Hg2O [Cmcm] by r2SCAN+rVV10 → total spin moment 0.00 μB/formula unit
GaAl3O6 [Cm] by HSEsol → total spin moment 0.00 μB/formula unit
K4Ca(CN2)3 [Im-3m] by hybrid DFT (HSE06) → total spin moment 0.00 μB/formula unit
CoLa2C2 [I4/mmm] by PBEsol+SOC → total spin moment 0.48 μB/formula unit
Co2GeP [P21/c] by DFT (r2SCAN) → total spin moment 0.00 μB/formula unit
indium(III) oxide [Pbcn] by hybrid DFT (HSE06) → total spin moment 0.00 μB/formula unit
InNiZrF7 [Cmcm] by DFT (r2SCAN) (remark: another spin order may be lower) → total spin moment 2.0 μB/formula unit
La3FeSb6 [C2] by DFT (r2SCAN) → total spin moment 0.00 μB/formula unit
CsLiIr4Si3 [P4/mmm] by DFT (PBE) → total spin moment 0.00 μB/formula unit
Mg2Cd5FeSn4O16 [P2] by r2SCAN+U → total spin moment 0.00 μB/formula unit
CeZrSbO6 [P312] by DFT (PBEsol) (remark: another spin order may be lower) → total spin moment 0.90 μB/formula unit
Rb2HgS2 [I4/mmm] by DFT (r2SCAN) → total spin moment 0.00 μB/formula unit
AcBiTe [Pnma] by DFT (r2SCAN) → total spin moment 0.00 μB/formula unit
ScNiBe2 [C2/m] by DFT (PBE) → total spin moment 0.00 μB/formula unit
SrY3Te4 [R3m] by r2SCAN+rVV10 → total spin moment 0.00 μB/formula unit
Sc5MgB4N4 [R-3m] by DFT (r2SCAN) → total spin moment 0.00 μB/formula unit